When H4O5S (space group No. 2) is calculated with r2SCAN meta-GGA, the volume of the unit cell (Z = 2) is 197.0 Å³.
We ran WC on Al2CuSe4 (space group No. 227) and found that its unit cell volume is 1160 Å³ and its number of formula units Z is 8.